Simulation summary

Ni3S4 (Fd-3m, cubic); r²SCAN; L* 79; a* coordinate in CIELAB color space 3; CIELAB b* (+ yellow, − blue) 7; metric chroma C*_ab 7
BiPt3O6 (Cmmm); r²SCAN; L* 62; a* coordinate in CIELAB color space 5; CIELAB b* (+ yellow, − blue) -3; metric chroma C*_ab 6
Y2RuCuC (P4/mmm, tetragonal); r²SCAN; L* 74; a* coordinate in CIELAB color space -1; CIELAB b* (+ yellow, − blue) 1; metric chroma C*_ab 2
In5Sn2 (C2/m, monoclinic); r²SCAN; L* 94; a* coordinate in CIELAB color space -1; CIELAB b* (+ yellow, − blue) -1; metric chroma C*_ab 1
Hf2ZrNi4P4 (Pm, monoclinic); r²SCAN; L* 75; a* coordinate in CIELAB color space -1; CIELAB b* (+ yellow, − blue) 3; metric chroma C*_ab 3
SrScPt2Zn (I-4m2); r²SCAN; L* 70; a* coordinate in CIELAB color space 3; CIELAB b* (+ yellow, − blue) 0.00; metric chroma C*_ab 3
Zn4Al3 (P-1, triclinic); r²SCAN; L* 89; a* coordinate in CIELAB color space 1; CIELAB b* (+ yellow, − blue) -8; metric chroma C*_ab 8
ScPt2Ga (Cmcm, orthorhombic); r²SCAN; L* 76; a* coordinate in CIELAB color space 0.00; CIELAB b* (+ yellow, − blue) 5; metric chroma C*_ab 5
NbFe4B2 (Cmmm, orthorhombic); r²SCAN; L* 80; a* coordinate in CIELAB color space 0.00; CIELAB b* (+ yellow, − blue) 4; metric chroma C*_ab 4
ordered VW0.5Mo0.5 (Fm-3m, cubic); r²SCAN; L* 81; a* coordinate in CIELAB color space -1; CIELAB b* (+ yellow, − blue) 1; metric chroma C*_ab 1
La2MgAu4Sn3 (P-4m2, tetragonal); r²SCAN; L* 77; a* coordinate in CIELAB color space 0.00; CIELAB b* (+ yellow, − blue) 1; metric chroma C*_ab 1
Ca2Ag2Si (C2/c); r²SCAN; L* 81; a* coordinate in CIELAB color space 0.00; CIELAB b* (+ yellow, − blue) 1; metric chroma C*_ab 1
Cr2CoRh (Pmmm, orthorhombic); r²SCAN; L* 80; a* coordinate in CIELAB color space -3; CIELAB b* (+ yellow, − blue) -4; metric chroma C*_ab 4
YPd2Ag3 (P6/mmm, hexagonal); r²SCAN; L* 75; a* coordinate in CIELAB color space 5; CIELAB b* (+ yellow, − blue) 0.00; metric chroma C*_ab 5
Y3ZnN (Pm-3m, cubic); r²SCAN; L* 77; a* coordinate in CIELAB color space -4; CIELAB b* (+ yellow, − blue) 3; metric chroma C*_ab 5
YZr2Ga9 (P4/mmm, tetragonal); r²SCAN; L* 82; a* coordinate in CIELAB color space 0.00; CIELAB b* (+ yellow, − blue) -2; metric chroma C*_ab 2
ordered SrMg0.5Zn0.5Ag (Ibam, orthorhombic); r²SCAN; L* 88; a* coordinate in CIELAB color space -1; CIELAB b* (+ yellow, − blue) 0.00; metric chroma C*_ab 1
Ti2Mo6Al (C2/m); r²SCAN; L* 82; a* coordinate in CIELAB color space 0.00; CIELAB b* (+ yellow, − blue) 2; metric chroma C*_ab 2
Zr2S3 (P21/m); r²SCAN; L* 50; a* coordinate in CIELAB color space 20; CIELAB b* (+ yellow, − blue) -11; metric chroma C*_ab 22
Ti2Nb6Sn (C2/m, monoclinic); r²SCAN; L* 80; a* coordinate in CIELAB color space 1; CIELAB b* (+ yellow, − blue) 3; metric chroma C*_ab 4
Mo3PtB3 (Cmcm, orthorhombic); r²SCAN; L* 82; a* coordinate in CIELAB color space 0.00; CIELAB b* (+ yellow, − blue) 6; metric chroma C*_ab 6
Sc4MnZn3 (P4/mmm, tetragonal); r²SCAN; L* 72; a* coordinate in CIELAB color space 3; CIELAB b* (+ yellow, − blue) -1; metric chroma C*_ab 3
MgCu3Zn9 (C2/m, monoclinic); r²SCAN; L* 90; a* coordinate in CIELAB color space 1; CIELAB b* (+ yellow, − blue) 3; metric chroma C*_ab 3
ordered Zr0.5Ti0.5CuGe2 (P4mm, tetragonal); r²SCAN; L* 79; a* coordinate in CIELAB color space -1; CIELAB b* (+ yellow, − blue) 3; metric chroma C*_ab 3
Ni5P4 (P63mc); r²SCAN; L* 77; a* coordinate in CIELAB color space 1; CIELAB b* (+ yellow, − blue) 6; metric chroma C*_ab 6
YRh2Al (Fm-3m); r²SCAN; L* 68; a* coordinate in CIELAB color space 8; CIELAB b* (+ yellow, − blue) -9; metric chroma C*_ab 12
V5Co (Cmmm, orthorhombic); r²SCAN; L* 81; a* coordinate in CIELAB color space 1; CIELAB b* (+ yellow, − blue) 4; metric chroma C*_ab 4
Y2C2F (C2/c, monoclinic); r²SCAN; L* 64; a* coordinate in CIELAB color space -3; CIELAB b* (+ yellow, − blue) 1; metric chroma C*_ab 4
Ce2Zn5Pb (Cmcm, orthorhombic); r²SCAN; L* 76; a* coordinate in CIELAB color space 3; CIELAB b* (+ yellow, − blue) 0.00; metric chroma C*_ab 3
BaSnSe2F (P4/nmm, tetragonal); r²SCAN+rVV10; L* 61; a* coordinate in CIELAB color space 1; CIELAB b* (+ yellow, − blue) -1; metric chroma C*_ab 1
La2CuGa10 (I4/mmm, tetragonal); r²SCAN; L* 84; a* coordinate in CIELAB color space 1; CIELAB b* (+ yellow, − blue) 0.00; metric chroma C*_ab 1
La2YAl3 (Cmmm, orthorhombic); r²SCAN; L* 82; a* coordinate in CIELAB color space 4; CIELAB b* (+ yellow, − blue) -3; metric chroma C*_ab 5